DFT results

formula & space group & case & method & remark & result \\
\hline
LiPd(IO3)4 & P-1 & - & r²SCAN+rVV10 & - & me* at 23° from [110] 2.6 m₀; me* at 24° from [1−11] 4.3 m₀; me* at 19° from [10−1] 10 m₀ \\
LuCo(CO3)2 & R-3 & - & r²SCAN+U & - & lutetium 5d occupation number per atom 1.1; occupied Lu 5d band centre relative to the VBM -7.50 eV; lutetium 4f occupation number per atom 14; occupied Lu 4f band centre relative to the VBM -5.75 eV; cobalt 3d occupation number per atom 7.9; occupied Co 3d band centre relative to the VBM -0.79 eV \\
calcium iron titanium oxide (CaFe3Ti4O12) & Im-3 & - & r²SCAN+U shifted to the HSE06 gap & - & static refractive index n(0) 2.43; ion-clamped dielectric constant 5.89; index of refraction at 589 nm 2.65; photon energy at which the direct absorption coefficient reaches 1 μm⁻¹ 2.34 eV; computed offset of the absorption onset above the band gap 0.32 eV; photon energy at which the direct absorption coefficient reaches 10 μm⁻¹ 2.77 eV \\
Mg2Ni3O8 & C2/m & - & r²SCAN+U & - & V/N 9.6 Å³ per atom \\
zirconium sulfide (Zr3S) & P4_2/n & (101) face & DFT-r2SCAN & - & surface energy σ 1.63 J/m2 \\
half-Heusler TiFeSb & - & - & DFT-r2SCAN & - & pressure coefficient of the highest-frequency mode 4.2 cm-1/GPa; −∂ln ν/∂ln V for the topmost phonon mode 1.61; minimum mode Grüneisen parameter γ_min (ω ≥ 50 cm-1) 1.61; bulk modulus (K) 101 GPa \\
MgHgS2 & Cm & - & DFT-r2SCAN & - & centroid of the Mg-projected phonon DOS 256 1/cm; centroid of the Hg-projected phonon DOS 56 1/cm; centroid of the S-projected phonon DOS 237 1/cm \\
Ba-Sr-Pd compound BaSrPd & P3m1 & - & r²SCAN+rVV10 & - & barium 5p occupation number per atom 6.0; occupied Ba 5p band centre relative to EF -14.19 eV; palladium 4d occupation number per atom 9.7; occupied Pd 4d band centre relative to EF -2.96 eV \\
indium aluminum antimonide (InAl2Sb3) & Cc & (010) face, terminated by InAlSb2 over Al2Sb2, from the bulk band edges & r²SCAN+rVV10 & - & CBM depth below vacuum 3.62 eV \\
InAl7N8 & Cm & Dy on In's site, in equilibrium with the phases into which the crystal would decompose & r²SCAN with HSE06 band edges & - & energy of defect formation with the Fermi level at the gap centre 1.60 eV \\
Sc4GeN3 & P6_3/mmc & (21-30) face & DFT-r2SCAN & on (21−30), next to Sc & r2SCAN activation energy for dissociation of adsorbed H2 0.06 eV; DFT-r2SCAN transition-state energy for bond cleavage in H2 -0.18 eV \\
Zn3SeS2 & Cc & aluminum substitutional on zinc (Al_{Zn}), site 4a at 0 0.08 0 & r²SCAN with HSE06 band edges & - & (+1/0) thermodynamic transition level above the valence band edge 2.95 eV; (+1/0) thermodynamic transition level below the conduction band edge 0.03 eV \\